DFT results

Crystal	Symmetry	Case	Method	Result
TiV2O4	Fd-3m	gap: HSE06, wavelength: 589, thickness: 50	r2SCAN+U	calculated Kane energy of the transition across the least direct gap 0.01 eV
K2Se5	P212121	-	r2SCAN+rVV10	calculated Kane energy of the transition across the least direct gap 0.00 eV; calculated height of the onset of absorption above the band gap 0.16 eV